First-principles data

Crystal & Symmetry & Case & Method & Remark & Result \\
\hline
monoclinic C$_{2}$H$_{5}$LiS & P2$_{1}$/c, #14 & electrons & HSE06 + SOC & - & highest power factor over relaxation time (300 K) 3.9 ×10¹⁰ W/(m K² s); highest power factor over relaxation time (600 K) 10 ×10¹⁰ W/(m K² s); highest power factor over relaxation time (900 K) 17 ×10¹⁰ W/(m K² s) \\
orthorhombic Ca$_{2}$AlF$_{7}$ & Pnma, #62 & electrons & HSE06 + SOC & - & highest power factor over relaxation time (300 K) 3.2 ×10¹⁰ W/(m K² s); highest power factor over relaxation time (600 K) 8.9 ×10¹⁰ W/(m K² s); highest power factor over relaxation time (900 K) 16 ×10¹⁰ W/(m K² s) \\
triclinic K$_{2}$CaV$_{2}$O$_{7}$ & P$\bar{1}$, #2 & electrons & r²SCAN + SOC & The electrons are so heavy that they may hop rather than move in bands, which the calculation assumes & highest power factor over relaxation time (300 K) 3.4 ×10¹⁰ W/(m K² s); highest power factor over relaxation time (600 K) 3.2 ×10¹⁰ W/(m K² s); highest power factor over relaxation time (900 K) 2.7 ×10¹⁰ W/(m K² s) \\
monoclinic CuGaSeS & Cc, #9 & electrons & r²SCAN + SOC & - & highest power factor over relaxation time (with a coefficient of at least 100 microvolt per K, 900 K) 6.9 ×10¹⁰ W/(m K² s) \\
monoclinic InSbO$_{4}$ & P2$_{1}$/c, #14 & holes & HSE06 + SOC & - & highest power factor over relaxation time (300 K) 6.3 ×10¹⁰ W/(m K² s); highest power factor over relaxation time (600 K) 20 ×10¹⁰ W/(m K² s); highest power factor over relaxation time (900 K) 32 ×10¹⁰ W/(m K² s) \\
AcBr3 & P63/m & electrons & r²SCAN + SOC & - & highest power factor over relaxation time (300 K) 3.5 ×10¹⁰ W/(m K² s); highest power factor over relaxation time (600 K) 8.8 ×10¹⁰ W/(m K² s); highest power factor over relaxation time (900 K) 15 ×10¹⁰ W/(m K² s) \\
orthorhombic GaAl$_{3}$N$_{4}$ & Pmn2$_{1}$, #31 & electrons & r²SCAN + SOC & - & highest power factor over relaxation time (300 K) 2.2 ×10¹⁰ W/(m K² s); highest power factor over relaxation time (600 K) 6.2 ×10¹⁰ W/(m K² s); highest power factor over relaxation time (900 K) 11 ×10¹⁰ W/(m K² s) \\
clinopyroxene-type LiVO$_{3}$ & - & holes & r²SCAN + SOC & The holes are so heavy that they may hop rather than move in bands, which the calculation assumes & highest power factor over relaxation time (300 K) 14 ×10¹⁰ W/(m K² s); highest power factor over relaxation time (600 K) 19 ×10¹⁰ W/(m K² s); highest power factor over relaxation time (900 K) 19 ×10¹⁰ W/(m K² s) \\
trigonal KCaBe$_{2}$(BO$_{3}$)$_{2}$F & P$\bar{3}$1c, #163 & holes & HSE06 + SOC & - & highest power factor over relaxation time (300 K) 19 ×10¹⁰ W/(m K² s); highest power factor over relaxation time (600 K) 21 ×10¹⁰ W/(m K² s); highest power factor over relaxation time (900 K) 20 ×10¹⁰ W/(m K² s) \\
cubic MgSc$_{2}$O$_{4}$ & Fd$\bar{3}$m, #227 & holes & HSE06 + SOC & - & highest power factor over relaxation time (300 K) 25 ×10¹⁰ W/(m K² s); highest power factor over relaxation time (600 K) 48 ×10¹⁰ W/(m K² s); highest power factor over relaxation time (900 K) 58 ×10¹⁰ W/(m K² s) \\
rhombohedral SnGe$_{3}$Te$_{4}$ & R3m, #160 & electrons & r²SCAN + SOC & The undoped crystal's own electrons and holes change the coefficient by 10 μV/K or more up to 10¹⁸ per cm³ at 300 K, up to 10¹⁹ at 600 K and up to 10²⁰ at 900 K, and the second set's often at heavier doping and lower temperature too. Those values, of which some even have their sign reversed, hang on the gap, and on giving electrons and holes the same relaxation time. r2SCAN usually makes a gap too narrow. HSE06 gives these bands a gap of 0.17 eV & highest power factor over relaxation time (300 K) 17 ×10¹⁰ W/(m K² s); highest power factor over relaxation time (600 K) 63 ×10¹⁰ W/(m K² s); highest power factor over relaxation time (900 K) 130 ×10¹⁰ W/(m K² s) \\
trigonal LaRhTeO$_{6}$ & P$\bar{3}$1c, #163 & electrons & r²SCAN + SOC & - & highest power factor over relaxation time (300 K) 17 ×10¹⁰ W/(m K² s); highest power factor over relaxation time (600 K) 23 ×10¹⁰ W/(m K² s); highest power factor over relaxation time (900 K) 23 ×10¹⁰ W/(m K² s) \\
monoclinic Sb(SeO$_{3}$)F & P2$_{1}$/m, #11 & electrons & r²SCAN + SOC & - & highest power factor over relaxation time (300 K) 23 ×10¹⁰ W/(m K² s); highest power factor over relaxation time (600 K) 44 ×10¹⁰ W/(m K² s); highest power factor over relaxation time (900 K) 56 ×10¹⁰ W/(m K² s) \\
Sr2WO5 & Pnma & electrons & HSE06 + SOC & - & highest power factor over relaxation time (300 K) 19 ×10¹⁰ W/(m K² s); highest power factor over relaxation time (600 K) 28 ×10¹⁰ W/(m K² s); highest power factor over relaxation time (900 K) 32 ×10¹⁰ W/(m K² s) \\
rhombohedral CoAuS$_{2}$ & R$\bar{3}$m, #166 & holes & HSE06 + SOC & - & highest power factor over relaxation time (with a coefficient of at least 100 microvolt per K, 300 K) 3.2 ×10¹⁰ W/(m K² s); highest power factor over relaxation time (with a coefficient of at least 100 microvolt per K, 600 K) 17 ×10¹⁰ W/(m K² s) \\
low-temperature Li$_{3}$AsO$_{4}$ & - & electrons & r²SCAN + SOC & - & highest power factor over relaxation time (300 K) 3.2 ×10¹⁰ W/(m K² s); highest power factor over relaxation time (600 K) 8.7 ×10¹⁰ W/(m K² s); highest power factor over relaxation time (900 K) 16 ×10¹⁰ W/(m K² s) \\
Al7S10 & R32 & holes & HSE06 + SOC & - & highest power factor over relaxation time (300 K) 7.0 ×10¹⁰ W/(m K² s); highest power factor over relaxation time (600 K) 9.8 ×10¹⁰ W/(m K² s); highest power factor over relaxation time (900 K) 12 ×10¹⁰ W/(m K² s) \\
monoclinic Li$_{2}$HfO$_{3}$ & C2/c, #15 & electrons & HSE06 + SOC & - & highest power factor over relaxation time (300 K) 9.7 ×10¹⁰ W/(m K² s); highest power factor over relaxation time (600 K) 28 ×10¹⁰ W/(m K² s); highest power factor over relaxation time (900 K) 47 ×10¹⁰ W/(m K² s) \\
trigonal Cu$_{2}$ScInO$_{4}$ & P$\bar{3}$m1, #164 & holes & r²SCAN + SOC & The undoped crystal's own electrons and holes change the coefficient by 10 μV/K or more up to 10¹⁹ per cm³ at 900 K, and the second set's often at heavier doping and lower temperature too. Those values hang on the gap, and on giving electrons and holes the same relaxation time. r2SCAN usually makes a gap too narrow. HSE06 gives these bands a gap of 2.10 eV & highest power factor over relaxation time (300 K) 46 ×10¹⁰ W/(m K² s); highest power factor over relaxation time (600 K) 68 ×10¹⁰ W/(m K² s); highest power factor over relaxation time (900 K) 78 ×10¹⁰ W/(m K² s) \\
tetragonal Nb$_{2}$Co$_{2}$GaBi & I$\bar{4}$2d, #122 & electrons & r²SCAN + SOC & The undoped crystal's own electrons and holes change the coefficient by 10 μV/K or more up to 10¹⁹ per cm³ at 900 K, and the second set's often at heavier doping and lower temperature too. Those values hang on the gap, and on giving electrons and holes the same relaxation time. HSE06 gives these bands a gap of 1.25 eV & highest power factor over relaxation time (300 K) 19 ×10¹⁰ W/(m K² s); highest power factor over relaxation time (600 K) 47 ×10¹⁰ W/(m K² s); highest power factor over relaxation time (900 K) 66 ×10¹⁰ W/(m K² s) \\
orthorhombic La$_{3}$BiO$_{4}$Se$_{3}$ & Amm2, #38 & holes & r²SCAN + SOC & - & highest power factor over relaxation time (with a coefficient of at least 100 microvolt per K, 300 K) 25 ×10¹⁰ W/(m K² s) \\
Li2ZnGeS4 & Pc, monoclinic & p-type carriers & HSE06 + SOC & - & highest power factor over relaxation time (with a coefficient of at least 100 microvolt per K, 300 K) 9.1 ×10¹⁰ W/(m K² s) \\
orthorhombic BaZnO$_{2}$ & Cmcm, #63 & electrons & HSE06 + SOC & - & highest power factor over relaxation time (with a coefficient of at least 100 microvolt per K, 600 K) 6.8 ×10¹⁰ W/(m K² s); highest power factor over relaxation time (with a coefficient of at least 100 microvolt per K, 900 K) 14 ×10¹⁰ W/(m K² s) \\
rhombohedral Sb$_{4}$Se$_{3}$ & R$\bar{3}$m, #166 & electrons & r²SCAN + SOC & The undoped crystal's own electrons and holes change the coefficient by 10 μV/K or more up to 10¹⁹ per cm³ at 300 K, up to 10²⁰ at 600 K and up to 10²⁰ at 900 K, and the second set's often at heavier doping and lower temperature too. Those values, of which some even have their sign reversed, hang on the gap, and on giving electrons and holes the same relaxation time. r2SCAN usually makes a gap too narrow. HSE06 gives these bands a gap of 0.04 eV & highest power factor over relaxation time (with a coefficient of at least 100 microvolt per K, 300 K) 21 ×10¹⁰ W/(m K² s) \\
orthorhombic AgInSe$_{2}$ & - & holes & r²SCAN + SOC & The undoped crystal's own electrons and holes change the coefficient by 10 μV/K or more up to 10¹⁸ per cm³ at 600 K and up to 10¹⁹ at 900 K, and the second set's often at heavier doping and lower temperature too. Those values, of which some even have their sign reversed, hang on the gap, and on giving electrons and holes the same relaxation time. r2SCAN usually makes a gap too narrow. HSE06 gives these bands a gap of 0.99 eV & highest power factor over relaxation time (300 K) 5.4 ×10¹⁰ W/(m K² s); highest power factor over relaxation time (600 K) 17 ×10¹⁰ W/(m K² s); highest power factor over relaxation time (900 K) 27 ×10¹⁰ W/(m K² s) \\
La5AgSe8 & I-4 & electrons & r²SCAN + SOC & - & highest power factor over relaxation time (300 K) 3.5 ×10¹⁰ W/(m K² s); highest power factor over relaxation time (600 K) 11 ×10¹⁰ W/(m K² s); highest power factor over relaxation time (900 K) 19 ×10¹⁰ W/(m K² s) \\
K2TiHF7 & P21/m & holes & HSE06 + SOC & The holes are so heavy that they may hop rather than move in bands, which the calculation assumes & highest power factor over relaxation time (300 K) 8.0 ×10¹⁰ W/(m K² s); highest power factor over relaxation time (600 K) 6.1 ×10¹⁰ W/(m K² s); highest power factor over relaxation time (900 K) 4.8 ×10¹⁰ W/(m K² s) \\
ZnHfN2 & P3m1 & holes & HSE06 + SOC & - & highest power factor over relaxation time (300 K) 7.6 ×10¹⁰ W/(m K² s); highest power factor over relaxation time (600 K) 28 ×10¹⁰ W/(m K² s); highest power factor over relaxation time (900 K) 62 ×10¹⁰ W/(m K² s) \\
Sr2SiS4 & P21/m & electrons & r²SCAN + SOC & - & highest power factor over relaxation time (300 K) 4.7 ×10¹⁰ W/(m K² s); highest power factor over relaxation time (600 K) 15 ×10¹⁰ W/(m K² s); highest power factor over relaxation time (900 K) 28 ×10¹⁰ W/(m K² s) \\
monoclinic AgCuIn$_{2}$Te$_{2}$Se$_{2}$ & C2, #5 & electrons & r²SCAN + SOC & The undoped crystal's own electrons and holes change the coefficient by 10 μV/K or more up to 10¹⁸ per cm³ at 600 K and up to 10¹⁹ at 900 K, and the second set's often at heavier doping and lower temperature too. Those values hang on the gap, and on giving electrons and holes the same relaxation time. r2SCAN usually makes a gap too narrow. HSE06 gives these bands a gap of 0.65 eV & highest power factor over relaxation time (300 K) 0.67 ×10¹⁰ W/(m K² s); highest power factor over relaxation time (600 K) 2.8 ×10¹⁰ W/(m K² s); highest power factor over relaxation time (900 K) 7.2 ×10¹⁰ W/(m K² s) \\
triclinic CdC$_{2}$O$_{4}$·3H$_{2}$O & P$\bar{1}$, #2 & electrons & r²SCAN + SOC & The electrons are so heavy that they may hop rather than move in bands, which the calculation assumes & highest power factor over relaxation time (300 K) 7.5 ×10¹⁰ W/(m K² s); highest power factor over relaxation time (600 K) 8.0 ×10¹⁰ W/(m K² s); highest power factor over relaxation time (900 K) 7.9 ×10¹⁰ W/(m K² s) \\
orthorhombic NaScCl$_{4}$ & Pbcn, #60 & electrons & r²SCAN + SOC & The electrons are so heavy that they may hop rather than move in bands, which the calculation assumes & highest power factor over relaxation time (300 K) 7.8 ×10¹⁰ W/(m K² s); highest power factor over relaxation time (600 K) 6.7 ×10¹⁰ W/(m K² s); highest power factor over relaxation time (900 K) 5.7 ×10¹⁰ W/(m K² s) \\